First-principles data

| Crystal | Space group | Theory | Result |
|---|---|---|---|
| MgZn3Ge4O12 | C2, No. 5 | DFT (PBEsol) | volume of the conventional unit cell 444.3 Å³; number of formula units Z 2 |
| AgBSe2 | I-42d | r2SCAN+rVV10 | cell volume (16 atoms) 301.4 Å³ |
| CaTh(PO4)2 | Pmmn, No. 59 | DFT (r2SCAN) | cell volume V (24 atoms) 313.2 Å³ |
| SrGa2TiN4 | P3121 | DFT (r2SCAN) | unit-cell volume 316.1 Å³; number of formula units Z 3 |
| LiCoPO4 | I-4, No. 82 | PET-OMat-S (machine-learned potential) | unit cell volume 172.6 Å³; number of atoms in the cell 14 |
| tin silicide SnSi7 | R3, No. 146 | SevenNet-0 (machine-learned potential) | volume of the unit cell (hexagonal axes) 484.3 Å³; number of formula units Z 3 |
| SnZn3SSe3 | P3m1, No. 156 | MACE-MPA-0 (machine-learned potential) | unit cell volume (Z = 1) 203.6 Å³ |
| Tl3BiTe4 | I4/mmm | HSEsol | unit cell volume 510.9 Å³; number of formula units Z 2 |